{"formula": "spinel ZnAl2Se4", "xc": "HSE06+D3", "volume of the unit cell [Å³]": 1141, "number of atoms in the cell": 56}